Calculated properties

Crystal; Symmetry; System; Theory; Electronic heat capacity coefficient γ [mJ/(mol K²)]; experiment
monoclinic RuKO3; P2_1/m, No. 11; -; PBEsol+DMFT; 15.330; -
PdAg; P-6m2; -; PBEsol+DMFT; 1.282; -
CoN; F-43m; at 9 GPa; PBEsol+DMFT; 4.766; -
trigonal ZnWV; P3m1, No. 156; -; PBEsol+DMFT; 6.816; -
tetragonal PtMn2W; P4/mmm, No. 123; under uniaxial strain of -0.8% in the [110] direction; PBEsol+DMFT; 26.492; -
tetragonal SnPtPd2; P4/mmm, No. 123; -; PBEsol+DMFT; 1.828; -
tetragonal Cu2VGe; I4/mmm, No. 139; -; PBEsol+DMFT; 14.668; -
TaNbCN; Pmm2; on the lattice of TaWCN; PBEsol+DMFT; 4.800; -
α-molybdenum monoboride (MoB); -; at p = 2 GPa; PBEsol+DMFT; 1.616; MoB (phase not stated) at ambient pressure: Sommerfeld coefficient 2.32 mJ/(mol K²)
orthorhombic Al6Co6Ti; Immm, No. 71; +1% (001) biaxial strain; PBEsol+DMFT; 62.54; -
RhCo2Pt2Al5; P4/mmm; -; PBEsol+DMFT; 21.23; -
orthorhombic NiFe2; Cmcm, No. 63; -; PBEsol+DMFT; 51.21; -